DFT results

PZT 75/25 in Pm by r2SCAN meta-GGA → electron density of states mass 4.3 m_e, effective density of conduction states at 300 K 2.3e+20 per cm³, distance to the next conduction band 0.07 eV, hole mass 0.81 m_e, hole density of states mass 1.3 m_e, effective density of valence states at 300 K 3.8e+19 per cm³
Er₂Au₅F₂₁ in P-1 by r2SCAN shifted to the HSE06 gap → refractive index at 589 nm (at 40° from b) 1.65, refractive index at 589 nm (at 52° from b) 1.72, refractive index at 589 nm (at 40° from a) 1.73
Tl₃La₂BiS₆ in C2/m by r2SCAN+rVV10 → bulk over shear modulus 2.03, longitudinal sound speed 3.50 km/s, transverse sound speed 1.91 km/s, mean sound speed 2.13 km/s, Debye temperature 209 K, minimum lattice thermal conductivity 0.44 W/(m K)
Sr₂Rh₂Al₃ in C2/m by r2SCAN meta-GGA → field gradient Vzz (Sr) -9.95 ×10²¹ V/m², field gradient's asymmetry (Sr) 0.32, quadrupole coupling size (Sr) 73.4 MHz, highest NQR line (Sr) 12.1 MHz, field gradient Vzz (Rh) -10.8 ×10²¹ V/m², field gradient's asymmetry (Rh) 0.29
Cd₄ZnTe₅ in R3m, Te_Cd center, on the 3a site, fractional coordinates 0, 0, 0.2 by r2SCAN+rVV10 with HSE06 band edges → unpaired electrons (charge +2) 0.00, unpaired electrons (charge +1) 1, unpaired electrons (charge 0) 0.00, unpaired electrons (charge -1) 1, unpaired electrons (charge -2) 0.00
Ca₃GaAl in Cmcm by r2SCAN meta-GGA → states at the Fermi level per eV per atom of its element (Ca 3d) 0.32, states at the Fermi level per eV per atom of its element (Ga 4s) 0.040, states at the Fermi level per eV per atom of its element (Ga 4p) 0.37, states at the Fermi level per eV per atom of its element (Al 3p) 0.55
magnesium boronitride in P4/mmm, Sc_Mg center (4-fold site), site fraction 1/24 by DFT-LDA (remark: doubtful: it includes the strain energy of another functional's geometry) → substitution energy -1.69 eV
monolayer antimonene on TiN(100) by r2SCAN+rVV10 with HSE06 band edges (remark: this method failed a lab check: a barrier's change between two contacts, against spectra) → electron barrier 0.272 eV, hole barrier 1.20 eV
Sr₃Pd₂As₃ in Cmcm by r2SCAN+rVV10 → interband ε2 (0.5 eV) 17, interband ε2 (0.75 eV) 5.3, interband ε2 (1 eV) 4.5, interband ε2 (1.25 eV) 5.2, interband ε2 (1.5 eV) 6.4, interband ε2 (2 eV) 11
ScGe in Pnma by r2SCAN meta-GGA → mean Bader charge (Sc) 1.47 e, mean Bader charge (Ge) -1.47 e
AgAl in P-6m2 by r2SCAN meta-GGA → reflectance (450 nm) 77 %, reflectance (550 nm) 74 %, reflectance (633 nm) 71 %, reflectance (650 nm) 71 %
HgZn₂Se₃ in Cc by HSE06 hybrid DFT → computed band gap 1.38 eV
Mg4Ag4Ga3 in C2/m by r2SCAN meta-GGA → width of hyperbolic range 0.00 eV, mean interband ε2 from 800 to 2500 nm 53
tetragonal ZrO₂ (101) covered by Pt (111) by r2SCAN+rVV10 → shortest distance across 2.07 Å, interface dipole 0.687 eV
ML HfS₂ on a NbC (100) electrode by r2SCAN+rVV10 → unrelaxed work of separation 0.935 J/m², spacing 2.766 Å, work function of the contact 3.711 eV, change of vacuum level on adding the sheet 1.321 eV
BeSeO4·4H2O in Cmce by HSE06 hybrid DFT → computed band gap 6.34 eV